DFT results

Formula & Symmetry & Case & Method & Remark & Result \\
\hline
trigonal C4HfSi2Ti & P3m1 & - & DD-PBE0 & - & theoretical E_g 1.5 eV \\
triclinic ordered TiS0.5Se1.5 & P-1 & - & MS1 & doubtful: it includes the strain energy of another functional's geometry & ΔE_f -1.2 eV per atom \\
monoclinic indium gallium zinc oxide InGaZnO4 & P2/m & defect pair of Mg on the Zn site and W on the In site, an ordered alloy & HSE06 & Mg_Zn–W_In(+3) may not be converged; W_In(+3) may not be converged & binding energy of the complex (isolated defects minus complex) for Mg(Zn)^× + W(In)^••• -> (Mg(Zn)-W(In))^••• 0.03 eV \\
PdTlAs & C2/m & - & r²SCAN & - & ΔE_f -0.2 eV per atom \\
rhombohedral Ti3Nb3Ir2 intermetallic & R32 & - & r²SCAN & - & unscreened free-electron (Drude) plasma energy 3.54 eV; smallest eigenvalue of the unscreened plasma frequency tensor 3.46 eV; lowest-energy plasmon 13.51 eV; plasmonic FOM (−Re ε/Im ε) at 633 nm 0.17; solar energy absorption of an opaque layer 35 %; fraction of daylight transmitted by a 10-nm-thick film 13 % \\
rhombohedral francium osmium fluoride FrOsF6 & R-3m & - & r2SCAN+D3(BJ)-ATM & - & largest local spin magnetic moment μ_spin 1.674 Bohr magnetons \\
monoclinic lithium neptunium titanium sulfide Li3Np2TiS6 & C2/m & - & r²SCAN & - & Bader partial charge averaged over Li sites 0.91 e; Bader partial charge averaged over Np sites 1.86 e; Bader partial charge averaged over Ti sites 1.69 e; Bader partial charge averaged over S sites -1.36 e \\
orthorhombic rubidium nickel arsenide Rb2NiAs2 & Cmcm & - & r2SCAN+rVV10 & - & E_above_hull 0.0 meV per atom; cohesion energy 3.06 eV per atom; ρ 4.48 g cm⁻³ \\